First-principles data

non-crystalline Zr/La-doped HfO2 (10 cation % Zr and 8 cation % La) / r2SCAN+rVV10 (remark: a learned potential made the glass) / phonon contribution to the entropy at 300 K: 2.47 k_B per atom / zero-point vibrational energy: 66.4 meV/atom
non-crystalline IZO (In:Zn = 51:49) / r2SCAN+rVV10 (remark: a learned potential made the glass) / phonon contribution to the entropy at 300 K: 2.80 k_B per atom / zero-point vibrational energy: 58.1 meV/atom
non-crystalline B-doped SiO2 (20 cation % B) / r2SCAN+rVV10 (remark: a learned potential made the glass; the cells have voids) / phonon contribution to the entropy at 300 K: 1.67 k_B per atom / zero-point vibrational energy: 110 meV/atom
non-crystalline germanium-antimony-sulfur (30 at.% Ge, 21 at.% Sb and 49 at.% S) / r2SCAN+rVV10 (remark: a learned potential made the glass) / phonon contribution to the entropy at 300 K: 4.23 k_B per atom / zero-point vibrational energy: 34.3 meV/atom